Within r²SCAN+rVV10, Bi1 Ga1 In1 (space group P2₁/m, No. 11) is found to have a ħω_p (intraband, unscreened) of 6.95 eV, a minimum unscreened plasma energy over polarizations of 6.53 eV, a lowest plasmon frequency of 12.76 eV, a −Re(ε)/Im(ε) at a wavelength of 633 nm of 0.77, a total solar absorptance of an opaque surface of 20 % and a visible light transmission (VLT) through a 10 nm film of 11 %.
Within r2SCAN meta-GGA, Cu1 Pt4 Sn3 Sr2 (space group P4̄m2, No. 115) is found to have a ħω_p (intraband, unscreened) of 4.65 eV, a minimum unscreened plasma energy over polarizations of 3.54 eV, a lowest plasmon frequency of 12.23 eV, a −Re(ε)/Im(ε) at a wavelength of 633 nm of 0.58, a total solar absorptance of an opaque surface of 37 % and a visible light transmission (VLT) through a 10 nm film of 38 %.
Ru2 Sc1 Ta1 (space group Fm3̄m, No. 225) was studied in r2SCAN meta-GGA, where its ħω_p (intraband, unscreened) equals 2.69 eV, its lowest plasmon frequency equals 10.70 eV, its total solar absorptance of an opaque surface equals 45 %, its visible light transmission (VLT) through a 10 nm film equals 19 % and its absorptive part ε_2 of the interband dielectric function averaged from 800 to 2500 nm equals 36.
Au1 Mg3 Pd12 (space group P4/mmm, No. 123) was studied in r2SCAN meta-GGA, where its ħω_p (intraband, unscreened) equals 5.04 eV, its minimum unscreened plasma energy over polarizations equals 4.90 eV, its −Re(ε)/Im(ε) at a wavelength of 633 nm equals 0.56, its total solar absorptance of an opaque surface equals 31 %, its visible light transmission (VLT) through a 10 nm film equals 27 % and its width of the energy range where the principal components of Re ε differ in sign equals 0.00 eV.